Computed values

DFT-r2SCAN run on Li7Cu2N3 in R-3m, #166 finished: Cu 3d orbital occupancy per atom = 9.5, occupied Cu 3d band center relative to the valence band maximum = -2.59 eV, N 2p orbital occupancy per atom = 4.8, occupied N 2p band center relative to the valence band maximum = -2.70 eV
r2SCAN+rVV10 run on AgMgBeAlTe4 in I-4, #82 finished: crystallographic density Dx = 4.90 g/cm^3, E_hull (compound itself excluded from the hull) = 16 meV/atom, atomisation energy per atom = 3.38 eV/atom
DFT-PBEsol run on Y4Ir7Ge6 in Im-3m, #229 finished: minimum optical phonon frequency ω_min at the Γ point (imaginary modes negative) = 61.39 cm⁻¹
DFT-HSE06 run on (001)-oriented CuGa2O(SeO3)3 surface in Pmna, #53, outermost layer O, subsurface Se, from the bulk band edges finished: conduction band minimum below the vacuum level = 3.73 eV
r2SCAN+rVV10 run on Bi2OF4 in C2/c, #15 finished: root-mean-square displacement of bismuth atoms along a at 298 K = 0.087 Å, r.m.s. amplitude of vibration of bismuth parallel to the b axis at 298 K = 0.091 Å, rms displacement of Bi along c at 298 K = 0.091 Å, root-mean-square displacement of oxygen atoms along a at 298 K = 0.092 Å, r.m.s. amplitude of vibration of oxygen parallel to the b axis at 298 K = 0.093 Å, rms displacement of O along c at 298 K = 0.086 Å
r2SCAN with HSE06 band edges run on BaCuScS3 in Cmcm, Cu vacancy, in the growth that favours it most finished: defect formation energy of the +1 charge state for EF at the valence band edge = 1.35 eV, defect formation energy of the 0 charge state for EF at the valence band edge = 0.80 eV, defect formation energy of the -1 charge state for EF at the valence band edge = 0.83 eV
DFT-r2SCAN run on Co2RhSi in P21/m, #11 finished: net spin moment = 0.81 μB/atom
r2SCAN+U+rVV10 run on NiO2 in P63/mmc, #194 finished: E above hull = 174 meV/atom, crystallographic density Dx = 4.72 g/cm^3
HSE06 + SOC run on WMo2Te2Se4 in P3m1, #156 finished: Seebeck coefficient at zero doping and 600 K with 1/τ(E) ∝ DOS(E) = -547 uV/K, Seebeck coefficient at zero doping and 900 K with 1/τ(E) ∝ DOS(E) = -353 uV/K
DFT-HSE06 run on MnCo6P4 in P-6m2, #187, neutral vacancy on the Co sublattice (11-fold site), simulation box of 33 atoms finished: average DOS within approximately ±0.4 eV of the Fermi level = 0.212 states/eV per atom, degree of spin polarisation around EF = 49.02 %, total spin magnetic moment of the cell = 20.03 μB, highest spin moment of any atom = 4.226 μB
DFT-r2SCAN run on Ti3Ni4Al2 in P-3m1, #164 finished: ⟨q_Bader⟩(Ti) = 1.23 e, ⟨q_Bader⟩(Ni) = -1.55 e, ⟨q_Bader⟩(Al) = 1.25 e
HSE06 + SOC run on LiTaO3 in Cmcm, #63, electron carriers finished: S (900 K, doping 1e+18 cm⁻³) = -644 uV/K, S (900 K, doping 1e+19 cm⁻³) = -447 uV/K, S (900 K, doping 1e+20 cm⁻³) = -256 uV/K, S (900 K, doping 1e+21 cm⁻³) = -100 uV/K
DFT-r2SCAN run on TiTaAl in P63/mmc, #194 finished: V/N = 16.6 Å³ per atom
DFT-r2SCAN run on SiAlON glass (38.1 at.% Si, 3.8 at.% Al, 11.1 at.% O and 47.1 at.% N) (remark: a learned potential made the glass) finished: static relative permittivity = 8.264
DFT-r2SCAN run on CsRbS in R-3m, #166 finished: a = 5.624 Å, lattice parameter c = 27.82 Å, crystallographic density Dx = 3.275 g/cm^3, average nearest-neighbor distance = 3.378 Å
DFT-r2SCAN run on Ca2Pd3GaGe4 in P-4m2, #115 finished: Im ε_inter at ħω = 0.5 eV = 85, Im ε_inter at ħω = 0.75 eV = 48, Im ε_inter at ħω = 1 eV = 23, Im ε_inter at ħω = 1.25 eV = 19, Im ε_inter at ħω = 1.5 eV = 15, Im ε_inter at ħω = 2 eV = 12
DFT-r2SCAN run on ordered PtGe0.5Si0.5 in P21/m, #11 finished: Si 3p orbital occupancy per atom = 2.7, centre of gravity of the occupied Si 3p states with respect to the Fermi energy = -5.25 eV
DFT-HSE06 run on MgCd2ZnO4 in Imma, In on Cd's site, site 4a at 0 0 0 (remark: further charges may be stable) finished: (1+/0) defect level above the top of the valence band = 1.92 eV, (1+/0) defect level below the bottom of the conduction band = 0.00 eV
MACE-MPA-0 (machine-learned potential) run on Cd3Au3Ag2 in C2/m, #12 finished: isotropic aggregate VS = 1.225 km/s, Debye temperature ΘD from the average sound velocity = 154.6 K
DFT-r2SCAN run on Ba5InGa5 in P-6m2, #187 (remark: metallic, and in good metals electrons carry most of the heat) finished: bulk/shear modulus ratio = 1.51, longitudinal sound velocity vL = 3.08 km/s, shear wave velocity = 1.82 km/s, vm = 2.02 km/s, T_Debye = 189 K, minimum phonon thermal conductivity = 0.37 W/m·K
DFT-r2SCAN run on Mg7Ni2Cu2 in C2/m, #12 finished: V/N = 16.5 Å³ per atom
DFT-r2SCAN run on Zn2(SeO4)(TeO3) in P21, #4 finished: clamped-ion dielectric permittivity ε(∞) = 3.49, ε_ionic = 6.45, index of refraction (n) = 1.87, refractive index anisotropy (Δn) = 0.075, sub-gap reflectivity R = 0.092, electronic polarisability = 16.2 Å³ per formula unit
DFT-HSE06 run on monoclinic Ga2O3, Ge–Be defect pair (Ge_Ga–Be_Ga) (remark: shallow levels aren't counted) finished: highest stable charge state = 1 e, lowest stable q = 0 e
DFT-PBEsol run on W6RuCo in Pm-3, #200 finished: average DOS within approximately ±0.2 eV of the Fermi level = 1.140 states/eV per atom, Hill-averaged shear modulus GH = 137.9 GPa, Hill Young's modulus EH = 361.1 GPa, elastic modulus C11 = 613.2 GPa, elastic modulus C12 = 167.4 GPa, elastic modulus C44 = 98.91 GPa
DFT-r2SCAN run on ordered Rb1.5Li0.5TcO4 in P-3m1, #164 finished: E above hull = 51 meV/atom, atomisation energy per atom = 4.62 eV/atom, crystallographic density Dx = 4.05 g/cm^3
DFT-r2SCAN run on UTeO6 in P21/c, #14 finished: second-order elastic constant C11 = 99.6 GPa, second-order elastic constant C12 = 40.2 GPa, second-order elastic constant C13 = -50.0 GPa, second-order elastic constant C22 = 127 GPa, second-order elastic constant C23 = -6.1 GPa, second-order elastic constant C33 = 222 GPa
r2SCAN with HSE06 band edges run on Sr3Ga3SbSi2O14 in P321, #150, vacancy on the O sublattice, Wyckoff site 6g, x = 0.09, y = 0.22, z = 0.77 (remark: further charges may be stable; From another starting structure this defect rearranged the whole cell, so a lower form exists, its energies are upper limits, and its levels may be wrong) finished: emission linewidth at 300 K for hole capture by the +1 charge state = 0.74 eV
DFT-r2SCAN run on ZrSn5N8 in R-3m, #166 finished: V/N = 13.3 Å³ per atom
HSE06 + SOC run on Ca2Ti7O16 in R-3, #148, hole-type charge carriers finished: S (300 K, doping 1e+18 cm⁻³) = 666 uV/K, S (300 K, doping 1e+19 cm⁻³) = 468 uV/K, S (300 K, doping 1e+20 cm⁻³) = 274 uV/K, S (300 K, doping 1e+21 cm⁻³) = 110 uV/K
r2SCAN+rVV10 with HSE06 band edges run on BiSe2 in C2/m, #12, Se-site N, atomic position 4i: 0.39, 0, 0.93 finished: 0–0 transition energy for electron capture starting from charge state 0 = 0.62 eV, reorganization energy for electron capture by the q = 0 defect = 0.53 eV, average vibrational quantum for electron capture by a centre of charge 0 = 38 meV, classical electron capture barrier ΔEb (initial charge 0) = 0.00 eV
MS-PBEl run on Nb4V4Ru4Al3Ga in P-43m finished: average DOS within approximately ±0.4 eV of the Fermi level = 0.210 states/eV per atom, degree of spin polarisation around EF = -16.01 %, highest spin moment of any atom = 2.301 μB
DFT-r2SCAN run on Ta6VFe5 in Cmmm, #65 finished: unsigned on-site spin magnetic moment (Ta, w/ SOC) = 0.30 μB, unsigned on-site spin magnetic moment (V, w/ SOC) = 0.50 μB, net spin moment with SOC = 5.23 μB per formula unit